Simulation summary

Calculations on NiY8Te4Se3 in No. 166 with r2SCAN+rVV10 yield an average Bader volume per Y atom of 16.7 Å³, an average Bader volume per Ni atom of 31.4 Å³, an average Bader volume per Te atom of 40.0 Å³ and an average Bader volume per Se atom of 32.4 Å³. Calculations on Al3Cu in No. 62 with DFT-r2SCAN yield a g(E_F) of 0.30 per eV per atom.